Computed values

compound & space group & functional & result \\
\hline
Cs₂PdS₂ & Immm & WC & unit cell volume 280.3 Å³; number of atoms in the cell 10 \\
Fe₉Co₄Si₃ & P4̄3m & r2SCAN & volume of the conventional unit cell (Z = 1) 174.9 Å³ \\